{"compound": "Ca2CdSnF8 (calcium cadmium tin fluoride)", "space_group": "P4mm, No. 99", "method": "PET-MAD-S 1.6+D3(BJ) (machine-learned potential)", "cell volume (12 atoms) [Å³]": 170.6, "volume per atom [Å³]": 14.22}